- rock-salt NaF, at 6 GPa: GGA-PBEsol mean linear thermal expansion coefficient at 300 K 19.70 10⁻⁶/K, mean Grüneisen parameter at 300 K 1.403, heat capacity at constant pressure at 300 K 44.72 J/(mol K), entropy at 298.15 K 44.98 J/(mol K); vs observed: NaF (Fm-3m) at ambient pressure: Grüneisen parameter 1.51 (298 K), heat capacity 46.8 J/(mol K) (298 K), standard entropy 51.46 J/(mol K) (298.15 K); NaF (NaCl structure, Fm-3m) at ambient pressure: linear thermal expansion coefficient 32.5 10⁻⁶/K (300 K, X-ray)
- CdHgS2 [P3m1]: GGA-PBEsol entropy at 298.15 K 160.32 J/(mol K)
- PtPb2 [Pa-3]: a learned potential, harmonic, on a structure that the potential relaxed and DFT didn't ratio of the lowest phonon gap's upper edge to its lower (1 if there is no gap) by a learned potential 1, zero-point energy by a learned potential 15.5 meV per atom, vibrational entropy at 298 K by a learned potential 154.8 J/(mol K)
- Ca3MgGe3Si2O14 [P321]: a learned potential, harmonic, at constant volume, on a structure that the potential relaxed and DFT didn't harmonic heat capacity at 298 K by a learned potential 398 J/(mol K)
- Ag2BrCl [P4/mmm]: GGA-PBEsol mean linear thermal expansion coefficient at 300 K 29.73 10⁻⁶/K, mean Grüneisen parameter at 300 K 2.579, heat capacity at constant pressure at 300 K 104.76 J/(mol K), entropy at 298.15 K 201.08 J/(mol K)
- Na2Mn3F12 [R-3]: PET-OMat, harmonic, at constant volume, on a structure that the potential relaxed and DFT didn't harmonic heat capacity at 298 K by a learned potential 357 J/(mol K)
- GaSb-I, at 4 GPa: GGA-PBEsol mean linear thermal expansion coefficient at 300 K 3.314 10⁻⁶/K, mean Grüneisen parameter at 300 K 0.479, heat capacity at constant pressure at 300 K 47.24 J/(mol K), entropy at 298.15 K 75.56 J/(mol K); vs observed: GaSb (F-43m) at ambient pressure: Grüneisen parameter 0.75 (high-temperature value, thermal expansion), heat capacity 48.5 J/(mol K) (298.15 K), standard entropy 18.18 cal/(mol K) (298.15 K); GaSb (zincblende, F-43m) at ambient pressure: linear thermal expansion coefficient 6.02 10⁻⁶/K (300 K)
- B2 ZrRu [Pm-3m]: GGA-PBEsol mean linear thermal expansion coefficient at 300 K 6.309 10⁻⁶/K, mean Grüneisen parameter at 300 K 1.614, heat capacity at constant pressure at 300 K 47.90 J/(mol K), entropy at 298.15 K 63.04 J/(mol K)
- MgZn3O4 [Cm]: PET-OMAD-S (machine-learned potential) mean linear thermal expansion coefficient at 300 K 3.394 10⁻⁶/K, mean Grüneisen parameter at 300 K 0.497, heat capacity at constant pressure at 300 K 158.48 J/(mol K), entropy at 298.15 K 168.80 J/(mol K)
- rock-salt TiC, at 6 GPa: PET-OMAD-S (machine-learned potential) mean linear thermal expansion coefficient at 300 K 3.140 10⁻⁶/K, mean Grüneisen parameter at 300 K 0.930, heat capacity at constant pressure at 300 K 34.38 J/(mol K), entropy at 298.15 K 25.40 J/(mol K); vs observed: TiC (Fm-3m) at ambient pressure: linear thermal expansion coefficient 7.4 10⁻⁶/K (mean value), heat capacity 8 cal/(mol K) (298 K), standard entropy 5.79 cal/(mol K) (S(298.15 K) - S(0 K))
- zircon-type ScPO4: PET-OMAD-S (machine-learned potential) entropy at 298.15 K 84.84 J/(mol K)
- Mg2Ag2BiSb [P-4m2]: GGA-PBEsol mean linear thermal expansion coefficient at 300 K 16.61 10⁻⁶/K, mean Grüneisen parameter at 300 K 1.839, heat capacity at constant pressure at 300 K 149.46 J/(mol K), entropy at 298.15 K 248.52 J/(mol K)
- Cs2MnF5 [Cmc2_1]: PET-OMat, harmonic (on a structure that the potential relaxed and DFT didn't) ratio of the lowest phonon gap's upper edge to its lower (1 if there is no gap) by a learned potential 1.13, zero-point energy by a learned potential 37.1 meV per atom, vibrational entropy at 298 K by a learned potential 284.8 J/(mol K), harmonic heat capacity at 298 K by a learned potential 179.2 J/(mol K)
- Cd2TeSe [P-4m2]: GGA-PBEsol mean Grüneisen parameter at 300 K 0.482, heat capacity at constant pressure at 300 K 97.08 J/(mol K), entropy at 298.15 K 181.72 J/(mol K)
- LaZnSbO [P4/nmm], element: Sb: a learned potential, harmonic, at constant volume, on a structure that the potential relaxed and DFT didn't harmonic heat capacity at 298 K by a learned potential 91.6 J/(mol K)
- Na2CrF4 [P2_1/c]: a learned potential, quasi-harmonic to first order, at constant pressure, on a structure that the potential relaxed and DFT didn't heat capacity at constant pressure at 300 K by a learned potential 160.3 J/(mol K)